Simulation summary

Formula	Symmetry	Functional	Remark	Result
Ti4AlSi7	I-4m2	r²SCAN	metallic, and in good metals electrons carry most of the heat	ratio of bulk to shear moduli (K/G) 1.18; longitudinal sound velocity 8.52 km s⁻¹; shear wave velocity 5.38 km s⁻¹; Debye sound velocity vD 5.92 km s⁻¹; θD 725 K; κL,min 1.8 W/(m K)
tetragonal CaMnIn₅	P4/mmm, No. 123	r²SCAN	-	bulk modulus 46 GPa
tetragonal CaYCo₄Ge₄	P4/mmm, No. 123	r²SCAN	-	Re εr at 633 nm wavelength 1.2; dielectric loss factor ε″ at 633 nm wavelength 13
Fr3GeS3	C2/m	HSE	-	calculated Eg 2.87 eV